First-principles data

HSE06 hybrid DFT run on In1 O3 Sb1 (R3m), at 4.5 GPa finished: calculated lowest direct bandgap = 4.866 eV
r2SCAN+rVV10 with HSE06 band edges run on Cu2CdSnTe2S2 (Fmm2), In on Cd's site, in the growth that favours it most (remark: further charges may be stable) finished: formation energy at the VBM for charge state +1 = 0.05 eV, formation energy at the VBM for charge state -1 = 1.59 eV
r2SCAN meta-GGA run on Ca1 O6 Te1 Ti1 (P-31c) finished: absolute value of the nuclear quadrupole coupling constant of oxygen = 5.65 MHz, highest NQR transition frequency for O = 1.67 MHz
r2SCAN meta-GGA run on Mg5MnSe6 (C2/m) finished: C11 = 128 GPa, C12 = 37.2 GPa, C13 = 36.2 GPa, C22 = 128 GPa, C23 = 36.2 GPa, C33 = 129 GPa
PBEsol+U run on α-NiMoO4 (C2/m) finished: ωLO,max = 1013 cm^-1
r2SCAN+rVV10 with HSE06 band edges run on Pm-3m RbAu(110) on P63/mmc MoS2(0001) finished: valence band offset Ev(RbAu) − Ev(MoS₂) = 1.53 eV, conduction band offset Ec(RbAu) − Ec(MoS₂) = 0.262 eV
r2SCAN meta-GGA run on P1 Pd6 (P2₁/c) finished: ε2 at 0.5 eV excluding the intraband (Drude) term = 89, ε2 at 0.75 eV excluding the intraband (Drude) term = 55, ε2 at 1 eV excluding the intraband (Drude) term = 43, ε2 at 1.25 eV excluding the intraband (Drude) term = 34, ε2 at 1.5 eV excluding the intraband (Drude) term = 27, ε2 at 2 eV excluding the intraband (Drude) term = 18
r2SCAN+rVV10 run on film of cubic LaPt₂(111) on orthorhombic Ni₂Si(001) finished: work of separation = 3.38 J m-2, smallest cross-interface atomic separation = 2.38 Å, ΔΦ (LaPt₂ relative to Ni₂Si) = -1.16 eV